| formula | space group | case | method | longitudinal modulus, as AMSET was given it [GPa] |
|---|---|---|---|---|
| Sr3IrC3N3 | P6_3/m, No. 176 | temperature: 600, carriers: holes, doping: 19 | DFT-r2SCAN | 95 |